Q: What does AM05 give for SnLu4C2Sb (P-6m2)?
A: The volume of the conventional unit cell is 158.5 Å³, the number of atoms in the cell is 8 and the volume per atom is 19.81 Å³.